Simulation summary

Na2CaZrSe4 (P2/m) by r2SCAN+rVV10 → energy above hull (E_hull) 26 meV/atom, crystal binding energy relative to isolated atoms 4.37 eV atom⁻¹, density 4.23 g/cm³
Na3Bi2ScTe6 (#12) by r2SCAN+rVV10 → energy above hull (E_hull) 6 meV/atom, crystal binding energy relative to isolated atoms 3.20 eV atom⁻¹, density 5.78 g/cm³, ΔH_f (incl. SOC) -0.846 eV atom⁻¹
Co2O(PO4) (#15) by r2SCAN+U → energy above hull (E_hull) 20 meV/atom, density 4.39 g/cm³
AcSnF7 (#4) by r2SCAN → energy above hull (E_hull) 0.0 meV/atom, crystal binding energy relative to isolated atoms 4.98 eV atom⁻¹, density 4.97 g/cm³, ΔH_f (incl. SOC) -3.535 eV atom⁻¹
Ba2CuMgV2F14 (C2/c) by r2SCAN+U → energy above hull (E_hull) 26 meV/atom, density 4.61 g/cm³
Fe3O4 (#10) by r2SCAN+U → energy above hull (E_hull) 9 meV/atom, density 5.06 g/cm³; vs experiment: Fe3O4 (magnetite, Fd-3m): density = 5.17 g/cm³ (specific gravity)
Ba3(BH4)3(BO3) (Cmc21) by r2SCAN → energy above hull (E_hull) 0.0 meV/atom, crystal binding energy relative to isolated atoms 4.18 eV atom⁻¹, density 2.96 g/cm³
Ta2Co2InSb (#122) by r2SCAN → energy above hull (E_hull) 17 meV/atom, crystal binding energy relative to isolated atoms 5.26 eV atom⁻¹, density 11.5 g/cm³, ΔH_f (incl. SOC) -0.202 eV atom⁻¹
BeP2 (P21/c) by r2SCAN → energy above hull (E_hull) 0.0 meV/atom, crystal binding energy relative to isolated atoms 3.92 eV atom⁻¹, density 2.42 g/cm³; vs experiment: BeP2 (phase not stated): density = 2.49 g/cm³
SnGeF6 (Fm-3m) by r2SCAN → energy above hull (E_hull) 51 meV/atom, crystal binding energy relative to isolated atoms 4.08 eV atom⁻¹, density 3.45 g/cm³, ΔH_f (incl. SOC) -2.527 eV atom⁻¹
Li2PuF8 (#12) by r2SCAN → energy above hull (E_hull) 85 meV/atom, crystal binding energy relative to isolated atoms 4.19 eV atom⁻¹, density 5.01 g/cm³, ΔH_f (incl. SOC) -3.013 eV atom⁻¹
KNaTlSb (#216) by r2SCAN+rVV10 → energy above hull (E_hull) 75 meV/atom, crystal binding energy relative to isolated atoms 2.17 eV atom⁻¹, density 5.30 g/cm³, ΔH_f (incl. SOC) -0.364 eV atom⁻¹
K2C3O3N3H (#63) by r2SCAN → energy above hull (E_hull) 0.0 meV/atom, crystal binding energy relative to isolated atoms 5.17 eV atom⁻¹, density 2.30 g/cm³
Ba2MnB6O12 (#148) by r2SCAN+U → energy above hull (E_hull) 0.0 meV/atom, density 3.94 g/cm³
Cs2LiRhCl6 (#164) by r2SCAN+rVV10 → energy above hull (E_hull) 0.0 meV/atom, crystal binding energy relative to isolated atoms 3.51 eV atom⁻¹, density 3.75 g/cm³
K2Au2Se3 (#15) by r2SCAN+rVV10 → energy above hull (E_hull) 51 meV/atom, crystal binding energy relative to isolated atoms 3.19 eV atom⁻¹, density 5.82 g/cm³, ΔH_f (incl. SOC) -0.673 eV atom⁻¹